InSiHSe4 (P2) by GGA-PBEsol => unit cell volume 338.7 Å³, number of atoms in the cell 14, volume per atom 24.19 Å³